Computed values

ordered Cd0.5Zn0.5Sb2 (space group P41), temperature: 600, bands: hse06, doping: 19 by Boltzmann transport at a constant relaxation time (r²SCAN's bands fitted to HSE06's, with spin-orbit coupling) => n-type Seebeck coefficient S (10¹⁹ cm⁻³, 600 K, CRTA) -408 μV K⁻¹, electron conductivity effective mass at 600 K and a carrier concentration of 10¹⁹ cm⁻³ 0.47 mₑ, complexity factor at 600 K under 10¹⁹ cm⁻³ electron doping 4.0, power factor S²σ at optimal electron doping at 600 K for a relaxation time of 10 fs 32.5 μW/(cm K²), maximum n-type power factor along the best axis at 600 K (τ = 10 fs) 44.0 μW/(cm K²), ratio of the maximum n-type power factor along the best axis to the worst-axis power factor at the same carrier concentration and 600 K 4.4
K7TaAs4 (space group Pmn21), neutral V_K center (16-fold site), 24-atom cell by DFT (r2SCAN) => average displacement of first-nearest-neighbor atoms away from the defect site -0.225 Å, greatest distance moved by any host atom 3.439 Å
Ti3TaZn (space group C2/m) by DFT (r2SCAN) => atomic volume 16.9 Å^3/atom
Mg4Hf4Cu3AgZn4 (space group P-43m) by DFT (r2SCAN) => formation enthalpy -0.15 eV atom⁻¹
Sr3InP (space group C2/m) by r²SCAN+rVV10 => average Bader volume of Sr 24.7 Å³, average Bader volume of In 65.1 Å³, average Bader volume of P 44.6 Å³
LiBeSb (space group P63mc), at 600 K by DFT (r2SCAN) => 50% quantile of the κ_L-weighted phonon frequency distribution for a 100 nm grain size 83 cm^-1, 90% quantile of the κ_L-weighted phonon frequency distribution for a 100 nm grain size 114 cm^-1
scandium aluminate perovskite, Cr_Sc center by r²SCAN with HSE06 band edges => zero-phonon energy for hole capture at a centre of charge -1 4.30 eV, lattice reorganization energy λ (h⁺ capture, initial q = -1) 1.28 eV, average vibrational quantum for hole capture by a center of charge -1 61 meV, S (Huang–Rhys, lower bound) for h⁺ capture at q = -1 21.1, classical hole capture barrier (q = -1) 1.77 eV, emission maximum assuming radiative hole capture by a center of charge -1 3.02 eV
Sr2YWO6 (space group P21/c) by r²SCAN+U => nearest-neighbour W–O distance 1.93 Å, nearest-neighbour Y–O distance 2.22 Å, nearest-neighbour Sr–O distance 2.51 Å
Au3VTe4 (space group P-43m) by DFT (r2SCAN) (remark: doubtful) => effective mass of electrons 1.45 mₑ
Ra2NBr (space group R-3m) by r²SCAN+rVV10 shifted to the HSE06 gap => RI (long-wavelength limit) 2.24, optical permittivity ε_opt 5.04, 589 nm refractive index 2.43, long-wavelength birefringence 0.022, birefringence (λ = 589 nm) 0.027, lowest photon energy with direct absorption coefficient α_dir ≥ 1 μm⁻¹ 2.51 eV
Cr3SeI4Cl3 (space group P3m1) by hybrid DFT (HSE06) => maximum absolute local magnetic moment on Cr (atomic-sphere integration) 2.96 μ_B, maximum absolute local magnetic moment on Se (atomic-sphere integration) 0.24 μ_B
CePtAl2 (space group Cmcm), (001) surface, ending in Al over CePt by DFT (r2SCAN) => surface formation energy 1.48 J/m²
PtTe5 (space group Cmmm), at 1.5 GPa by DFT-LDA => atomic volume 27.7 Å^3/atom
Nb3TaTiMo2 (space group R-3m), 2 + 2 superlattice by DFT (r2SCAN) => atomic volume 17.1 Å^3/atom
TaV3Ga4 (space group Cm) by DFT (r2SCAN) => mean separation ⟨d⟩ between tantalum and its 11 closest neighbors 2.745 Å, mean separation ⟨d⟩ between vanadium and its 11 closest neighbors 2.728 Å
VFe5Al4 (space group P4/mmm) by DFT (r2SCAN) (remark: metallic, and in good metals electrons carry most of the heat) => Pugh's ductility index (B/G) 1.66, compressional wave velocity 7.00 km s⁻¹, shear sound velocity 4.05 km s⁻¹, Debye sound velocity v_D 4.49 km s⁻¹, θ_D 578 K, minimal lattice thermal conductivity (k_min) 1.6 W/m·K
alpha-NbO2 (space group I41/a), +1% biaxial strain in the (001) plane, other dimensions held by hybrid DFT (HSE06) (remark: without LO-TO splitting) => highest Γ-point phonon frequency 818 cm^-1
La2ScTiS6 (space group P21/c) by r²SCAN and HSE06 => highest polar LO phonon frequency 407 cm^-1
CaScSn (space group Pnma) by DFT (r2SCAN) => N(E_F) with SOC 0.55 per eV per atom
AsSBr (space group P21/m) by PET-OMAD-S+D3(BJ) (machine-learned potential) => Hill-averaged shear modulus G_H 9.84 GPa, Young's modulus E in the Hill approximation 26.46 GPa, isotropic Poisson ratio (VRH) 0.344
film of NbSi2 (0001) on Cs2TeCl6 (111) by r²SCAN+rVV10 (remark: this method failed a lab check: work of separation) => work of separation W_sep 0.83 J/m²
Sr2Pd6Ge (space group C2/m) by DFT (r2SCAN) (remark: metallic, and in good metals electrons carry most of the heat) => Pugh's ductility index (B/G) 2.91, compressional wave velocity 4.15 km s⁻¹, shear sound velocity 2.02 km s⁻¹, Debye sound velocity v_D 2.27 km s⁻¹, θ_D 252 K, minimal lattice thermal conductivity (k_min) 0.64 W/m·K
Y2Bi12GeRuO24 (space group R-3) by DFT (r2SCAN) => density 8.19 g/cm3, energy relative to the most stable decomposition products 91 meV per atom, E_coh per atom 4.42 eV atom⁻¹
SrCoPaO5 (space group C2/c) by r²SCAN+U => absolute local spin moment on Co including SOC 2.85 μ_B